monoclinic ordered MgHf$_{0.5}$Zr$_{0.5}$ in P2$_{1}$/m by r2SCAN -> modulus of the zirconium nuclear quadrupole coupling e²Qq/h 28.9 MHz, highest pure quadrupole resonance frequency of zirconium 8.47 MHz
alpha-quartz SiO2 in P3221, at 4 GPa by r2SCAN -> calculated band-gap energy 6.91 eV [expt.: SiO2 (quartz, P3121) at ambient pressure: band gap 9.0 eV (approximate)]
film of crystalline Cr$_{3}$Nb on amorphous ZrO$_{2}$, interfacial oxygen 4.5 nm⁻² by r2SCAN with HSE06 band edges (remark: a learned potential made the glass; doubtful) -> Schottky barrier height for holes 3.801 eV
orthorhombic RuTa$_{4}$Te$_{4}$ in Ibam by r2SCAN -> formation energy from the elements -0.39 eV atom⁻¹
NaSc₂SbO₆ in No. 146 by HLE17 (remark: doubtful) -> hole eff. mass (directional harmonic avg.) 8.463 m₀
BeZnCd2SeTe3 in Cm by r2SCAN+rVV10 (remark: doubtful: it includes the strain energy of another functional's geometry) -> enthalpy of mixing ΔH$_{mix}$ from the Cm end members BeZn$_{3}$SeTe$_{3}$ and BeCd$_{3}$SeTe$_{3}$ 8.372 meV per atom
GaVO4 in Cmcm by r2SCAN -> O a-axis RMS displacement at 298 K 0.081 angstrom, RMS atomic displacement (O, b axis, 298 K) 0.080 angstrom, O c-axis RMS displacement at 298 K 0.080 angstrom
tetragonal ScCu$_{5}$Zn$_{2}$ in P4/mmm by r2SCAN -> Sc 3d projected DOS at the Fermi level (states/eV per Sc atom) 1.11, Cu 3d projected DOS at the Fermi level (states/eV per Cu atom) 0.11, Zn 3d projected DOS at the Fermi level (states/eV per Zn atom) 0.010
monoclinic LaAuO$_{3}$ in P2$_{1}$/m by PBEsol0 -> calculated band-gap energy 4.05 eV
rocksaline MgMoN$_{2}$ by HSE06 (remark: doubtful: the step to a band edge, which was taken from another method's bands, may not hold here) -> calculated widest DOS gap near the Fermi level E$_{F}$ 1.292 eV, calculated ε(lowest unoccupied) − ε(highest occupied) 1.292 eV
rhombohedral SiP$_{2}$Se$_{6}$ in R3 by r2SCAN with spin–orbit coupling (remark: The undoped crystal's own electrons and holes change the coefficient by 10 μV/K or more up to 10¹⁸ per cm³ at 900 K, and the second set's often at heavier doping and lower temperature too. Those values hang on the gap, and on giving electrons and holes the same relaxation time. r2SCAN usually makes a gap too narrow. HSE06 gives these bands a gap of 1.72 eV) -> thermoelectric power of the undoped crystal at 900 K -528 μV K⁻¹
hexagonal Zr$_{2}$IrAl$_{3}$ in P6$_{3}$/mmc by r2SCAN -> net spin moment 0.24 μB/atom
3C-SiC in F$\bar{4}$3m by r2SCAN, quasi-harmonic to first order -> r2SCAN-calculated average linear thermal expansivity at T = 300 K 2.5 ×10⁻⁶ K⁻¹, r²SCAN mean coefficient of linear thermal expansion (CLTE) between 300 and 1000 K 4.3 ×10⁻⁶ K⁻¹, Grüneisen γ (300 K, r²SCAN) 0.77, thermal pressure coefficient αK_T at 300 K calculated with r²SCAN 1.64 MPa/K [expt.: linear thermal expansion coefficient 4.2 10⁻⁶/K (3C); SiC (phase not stated): Grüneisen parameter 0.76 (high-temperature value, thermal expansion)]
Sr16Cu8O23 in P-1 by r2SCAN -> ratio of bulk to shear moduli (K/G) 1.79, longitudinal speed of sound 5.73 km/s, transverse acoustic velocity 3.24 km/s, v$_{m}$ 3.60 km/s, θ$_{Debye}$ 437 K, theoretical minimum κ$_{L}$ 1.1 W/(m·K)
tetragonal Ca$_{2}$Au$_{4}$InGe$_{3}$ in P$\bar{4}$m2 by r2SCAN -> small-sphere absorption in water over the 400–700 nm range 21 μm²/μm³, small-sphere absorption in water over the 700–1350 nm range 6.3 μm²/μm³
monoclinic NiRu$_{2}$Ir$_{6}$ in C2/m by r2SCAN -> Im ε$_{inter}$ at ħω = 3 eV 21, Im ε$_{inter}$ at ħω = 5 eV 6.2